Simulation summary

copper iron chromium selenide CuFeCr4Se8 (space group F-43m), at 600 K / DFT (r2SCAN) / lattice contribution to the thermal conductivity 4.8 W m⁻¹ K⁻¹ / κ_lat without phonon-isotope scattering 4.8 W m⁻¹ K⁻¹ / lattice thermal conductivity at a grain size of 100 nm 2.9 W m⁻¹ K⁻¹ / lattice heat diffusivity 2.4 mm²/s / heat capacity at constant volume (C_v) 2.00 MJ/(m³ K) / anharmonic phonon line width in % of frequency (heat-capacity-weighted average) 1.8